crystal	symmetry	measured	method	result
BaCs<sub>2</sub>Br<sub>4</sub>	Pbam, orthorhombic	BaCs2Br4 (phase not stated): density 4.4 g/cm³ (Eu-doped)	r²SCAN+rVV10	mass density 3.86 g/cc; energy above the lowest-energy combination of other phases 49 meV per atom; cohesive energy per atom 3.61 eV atom⁻¹
PbTl<sub>2</sub>Sc<sub>6</sub>Y<sub>3</sub>C<sub>3</sub>	C2/m, monoclinic	-	DFT-r2SCAN	mass density 6.44 g/cc; energy above the lowest-energy combination of other phases 18 meV per atom; N(E<sub>F</sub>) 0.32 per eV per atom
Al<sub>2</sub>CuO<sub>4</sub>	Fd-3m, cubic	density 4532 kg/m³ (293 K)	DFT-r2SCAN	mass density 4.57 g/cc; energy above the lowest-energy combination of other phases 70 meV per atom; cohesive energy per atom 5.72 eV atom⁻¹; N(E<sub>F</sub>) 0.07 per eV per atom
Pt<sub>3</sub>SeSBr<sub>2</sub>	Imm2, orthorhombic	-	DFT-r2SCAN	mass density 8.68 g/cc; energy above the lowest-energy combination of other phases 10 meV per atom
Ti3Bi	Cmcm	-	DFT-r2SCAN	mass density 7.83 g/cc; energy above the lowest-energy combination of other phases 30 meV per atom; cohesive energy per atom 4.24 eV atom⁻¹; N(E<sub>F</sub>) 0.92 per eV per atom
Rh<sub>7</sub>Zr<sub>4</sub>Ge<sub>6</sub>	Im-3m, cubic	-	DFT-r2SCAN	mass density 9.32 g/cc; cohesive energy per atom 5.86 eV atom⁻¹; N(E<sub>F</sub>) 0.31 per eV per atom
TaIr	P4/mmm	-	DFT-r2SCAN	mass density 19.58 g/cc; energy above the lowest-energy combination of other phases -3 meV per atom; cohesive energy per atom 8.19 eV atom⁻¹; N(E<sub>F</sub>) 0.68 per eV per atom
AsTe<sub>4</sub>I	P3m1, trigonal	-	r²SCAN+rVV10	mass density 5.98 g/cc; energy above the lowest-energy combination of other phases 51 meV per atom; cohesive energy per atom 2.43 eV atom⁻¹
EuRh5InAs2	P4/mmm	-	DFT-r2SCAN	mass density 10.22 g/cc; cohesive energy per atom 4.83 eV atom⁻¹; N(E<sub>F</sub>) 0.81 per eV per atom
Bi<sub>2</sub>ZnBa<sub>2</sub>	Ibam, orthorhombic	-	r²SCAN+rVV10	mass density 6.76 g/cc; energy above the lowest-energy combination of other phases -35 meV per atom; cohesive energy per atom 3.18 eV atom⁻¹
Ta4Ni2C3	P4/mmm	-	DFT-r2SCAN	mass density 13.65 g/cc; energy above the lowest-energy combination of other phases 134 meV per atom; cohesive energy per atom 7.57 eV atom⁻¹; N(E<sub>F</sub>) 0.59 per eV per atom
Ge<sub>2</sub>SiO<sub>6</sub>	C2, monoclinic	-	DFT-r2SCAN	mass density 3.76 g/cc; energy above the lowest-energy combination of other phases 48 meV per atom; cohesive energy per atom 5.45 eV atom⁻¹